Within r2SCAN+U, Cs<sub>4</sub>BiCu<sub>6</sub>SbF<sub>22</sub> (Cm) is found to have a volume of the unit cell (Z = 2) of 1153 Å³ and a volume per atom of 16.96 Å³.
LiAuP<sub>2</sub> (Cm) was studied in AM05, where its unit cell volume (Z = 2) equals 152.3 Å³.
Within r2SCAN, YSc<sub>7</sub> (Fm-3m) is found to have a unit cell volume (Z = 4) of 841.9 Å³ and a volume per atom of 26.31 Å³.
SnSeTe (P6<sub>3</sub>mc) was studied in vdW-DF-cx, where its unit-cell volume (Z = 2) equals 171.2 Å³.